osmium antimonide (OsSb2) (#58) was studied in r²SCAN, where its unit-cell volume (6 atoms) equals 130.0 Å³ and its volume per atom equals 21.67 Å³. Within r²SCAN+SOC, intermetallic CaCdGa3 (#119) is found to have a volume of the unit cell (10 atoms) of 208.8 Å³.